First-principles data

Sn2InSbSe5 (Cmc21, orthorhombic), 2D sheet, 1 layer by rVV10 => mean distance to the closest neighbouring atom 2.718 angstrom, thickness d from the bottommost to the topmost atom 13.13 angstrom, a-axis length 4.091 angstrom, b-axis lattice constant 13.18 angstrom
In3P2As (100) surface (C2, monoclinic), 6.3 Å film by HSE06 => mean distance to the closest neighbouring atom 2.550 angstrom, extent of the slab's atomic coordinates along the surface normal 4.877 angstrom, minimum atomic pair distance r_min 2.513 angstrom
BaPbF6 (R-3m, rhombohedral), on the lattice of BaSnF6 by r2SCAN => mean distance to the closest neighbouring atom 2.148 angstrom, average of the 6 shortest interatomic distances from the Pb site 2.063 angstrom
Si3CSn2 (010) surface (Cm, monoclinic), 3.8 Å film by r2SCAN => mean distance to the closest neighbouring atom 2.059 angstrom, extent of the slab's atomic coordinates along the surface normal 3.547 angstrom, minimum atomic pair distance r_min 1.796 angstrom
HgSiN2 (I-42d, tetragonal), on the lattice of CdSiN2 by r2SCAN => mean distance to the closest neighbouring atom 1.877 angstrom, average of the 4 shortest interatomic distances from the Hg site 2.317 angstrom
Bi4Sn3O12 (I4/mmm), on the lattice of Bi4Ti3O12 by r2SCAN+D3(BJ) => mean distance to the closest neighbouring atom 2.069 angstrom, average distance from the Sn site to the atoms in its nearest-neighbour shell 1.962 angstrom
Sr3PtAl2InGe2 (Amm2, orthorhombic), on the lattice of Sr3PtAl2InSn2 by r2SCAN => mean distance to the closest neighbouring atom 2.986 angstrom, average of the 9 shortest interatomic distances from the Ge site 3.197 angstrom
AlIn3P2AsSb (P1), +2% uniaxial strain along [010], other dimensions held by HSE06 => mean distance to the closest neighbouring atom 2.514 angstrom, shortest center-to-vertex distance in the As coordination polyhedron 2.511 angstrom, longest As–neighbour distance in the first coordination sphere 2.694 angstrom
IrSb3 (Im-3), -2.4% biaxial strain in the (111) plane, other dimensions held by r2SCAN => mean distance to the closest neighbouring atom 2.591 angstrom, shortest center-to-vertex distance in the Ir coordination polyhedron 2.591 angstrom, longest Ir–neighbour distance in the first coordination sphere 2.607 angstrom
Mo3N (P6322, hexagonal), on the lattice of Ti3N by r2SCAN => mean distance to the closest neighbouring atom 2.105 angstrom, average of the 2 shortest interatomic distances from the Mo site 2.105 angstrom
Ru2CoCuAl2 (110) surface (P4/mmm, tetragonal), 6.1 Å film by PBEsol => mean distance to the closest neighbouring atom 2.478 angstrom, extent of the slab's atomic coordinates along the surface normal 4.289 angstrom, minimum atomic pair distance r_min 2.414 angstrom
BaPdIn (P213), (001) surface, 10.7 Å film by r2SCAN => mean distance to the closest neighbouring atom 2.802 angstrom, extent of the slab's atomic coordinates along the surface normal 9.068 angstrom, minimum atomic pair distance r_min 2.585 angstrom